Calculated properties

Within r2SCAN+rVV10, melt-quenched amorphous Ge50Te26As14Se10 (remark: a learned potential made the glass) is found to have a harmonic vibrational heat capacity per unit mass at 100 K of 0.204 J/(g K), a harmonic vibrational heat capacity per unit mass at 150 K of 0.240 J/(g K), a harmonic vibrational heat capacity per unit mass at 200 K of 0.257 J/(g K), a harmonic vibrational heat capacity per unit mass at 250 K of 0.266 J/(g K), a harmonic vibrational heat capacity per unit mass at 300 K of 0.271 J/(g K) and a harmonic vibrational heat capacity per unit mass at 400 K of 0.277 J/(g K).

Within r2SCAN, intermetallic ScCoCuAl (F-43m, #216) is found to have a plasma frequency of 4.08 eV, an RMS Fermi velocity of 4.50 ×10⁵ m/s and a product of resistivity and mean free path of 14.3 ×10⁻¹⁶ Ω m².